Simulation summary

Formula, Symmetry, Functional, Se quadrupolar asymmetry parameter ηQ
MgAg2AsSe4, I-4, r²SCAN+rVV10, 0.08